Computed values

r2SCAN run on Co2Al2Si (No. 164) finished: stiffness matrix element C11 = 312 GPa, stiffness matrix element C12 = 137 GPa, stiffness matrix element C13 = 90.3 GPa, stiffness matrix element C33 = 322 GPa, stiffness matrix element C44 = 119 GPa, stiffness matrix element C14 = -10.8 GPa
r2SCAN+rVV10 run on cubic KTaO3(110) grown on cubic ZnSe(110) finished: work per unit area to separate the interface into two free surfaces = 0.869 J m-2, minimum atom–atom distance between film and substrate = 2.05 angstrom, potential step due to the interface dipole = -1.93 eV
r2SCAN+U+rVV10 shifted to the HSE06 gap run on Cs2Ag2MnBr6 (No. 166) finished: n(0) = 1.89, high-frequency dielectric constant ε_∞ = 3.59, 589 nm refractive index = 1.96, optical anisotropy Δn in the long-wavelength limit = 0.079, optical anisotropy Δn (589 nm) = 0.103, reciprocal dispersive power = 16
r2SCAN run on GdAg2O4 (No. 15) finished: Bader partial charge averaged over Ag sites = 1.01 e, Bader partial charge averaged over Gd sites = 2.22 e, Bader partial charge averaged over O sites = -1.06 e
r2SCAN+rVV10 with HSE06 band edges run on P63/mmc MoSe2(0001) on I41/a NbO2(100) finished: ΔE_v (MoSe2 relative to NbO2) = 0.17 eV, ΔE_c (MoSe2 relative to NbO2) = 0.05 eV
r2SCAN+rVV10 run on cubic ScF3(100) grown on tetragonal Cu2HgGeS4(001) finished: work per unit area to separate the interface into two free surfaces = 0.39 J m-2, minimum atom–atom distance between film and substrate = 2.29 angstrom, potential step due to the interface dipole = 0.33 eV
r2SCAN + spin-orbit coupling run on Sr3Te2Se (No. 71) finished: energy separation between the VBM and the split-off band = 0.74 eV, spin-splitting energy ΔE (VB) = 0.00 meV, valence-band spin-splitting coefficient α = 0.00 eV Å, spin splitting Δ_CB = 0.00 meV, coefficient α of the linear-in-k spin splitting in the conduction band = 0.00 eV Å
r2SCAN run on AgZnInSe3 (Cm), on the lattice of AgCdInSe3 finished: calculated minimum direct energy gap = 0.251 eV
r2SCAN run on Ag6Zn6Sn (Immm) finished: real dielectric function ε_1(633 nm) = -25, absorptive part ε_2 of the complex permittivity for 633 nm light = 31
HSE06 run on magnesium niobate (No. 60), O_i finished: emission bandwidth at 300 K for electron capture by a center of charge +1 = 0.83 eV
r2SCAN run on Ca5Al3 (No. 140) finished: ρλ along the worst axis = 39.0 ×10⁻¹⁶ Ω m², charge-current spin polarization P_j = 14 %
r2SCAN+rVV10 run on C6H8BKN4 (No. 36) finished: bulk modulus B = 12 GPa
r2SCAN+D3(BJ) run on C10H10AuN2Te8 (No. 2) finished: calculated bandgap energy = 0.00 eV
r2SCAN with HSE06 band edges run on ordered Ga0.5Al0.5N (No. 26), N_Al, in the growth environment that most promotes this defect finished: formation energy E_f of the defect with charge +2 for a Fermi level at the top of the valence band = 5.78 eV, formation energy E_f of the defect with charge +1 for a Fermi level at the top of the valence band = 6.82 eV, formation energy E_f of the defect with charge 0 for a Fermi level at the top of the valence band = 9.13 eV, formation energy E_f of the defect with charge -1 for a Fermi level at the top of the valence band = 11.61 eV, formation energy E_f of the defect with charge -2 for a Fermi level at the top of the valence band = 15.41 eV
r2SCAN+rVV10 shifted to the HSE06 gap run on C21H17NO (P21) finished: n(0) = 1.87, high-frequency dielectric constant ε_∞ = 3.49, 589 nm refractive index = 1.94, optical anisotropy Δn in the long-wavelength limit = 0.267, optical anisotropy Δn (589 nm) = 0.343, reciprocal dispersive power = 15
r2SCAN + spin-orbit coupling run on β-mercury tetraborate finished: spin-splitting energy ΔE (VB) = 0.00 meV, valence-band spin-splitting coefficient α = 0.08 eV Å, spin splitting Δ_CB = 0.00 meV, coefficient α of the linear-in-k spin splitting in the conduction band = 0.07 eV Å